- S (space group P2_1/c), -3.6% uniaxial strain along [001], other dimensions held: HSE06+D3 (remark: doubtful: the k-points may have missed a band edge, or a crossing of bands) calculated band gap E_g 3.51 eV; vs experiment: unstrained S (orthorhombic, Fddd): band gap 2.6 eV
- Sc5MgZr4 (space group P4/mmm): DFT (r2SCAN) bulk modulus B 64 GPa
- Mg2Rh3Te (space group P-3m1): DFT (r2SCAN) average imaginary part of the interband relative permittivity (800–2500 nm) 32
- Hf3Pd4Sb4 (space group Pm): hybrid DFT (HSE06) calculated band gap E_g 0.00 eV
- Zr6PtSb2 (space group P-62m), +2.4% biaxial strain in the (11-20) plane: SevenNet-l3i5 (machine-learned potential) (remark: without LO-TO splitting) highest optical phonon frequency at Γ 205 cm^-1
- Ca5Cu2Au (space group I4/mcm): DFT (r2SCAN) interband imaginary permittivity ε″ at 3 eV 3.3, interband imaginary permittivity ε″ at 5 eV 3.5
- inverse Heusler Fe2CoSi (space group F-43m), -0.75% biaxial strain in the (001) plane: DFT (r2SCAN) lowest optical phonon frequency at Γ (imaginary shown as negative) 273.0 cm^-1
- GaAl4Se7 (space group Pmn21): DFT (r2SCAN) unit-cell edge length a 15.62 Å, lattice parameter b 6.628 Å, lattice constant c 6.366 Å